Calculated properties

| crystal | symmetry | method | unit-cell volume (8 atoms) [Å³] |
|---|---|---|---|
| La4Al3Sn | Pmm2 | r2SCAN meta-GGA | 244.9 |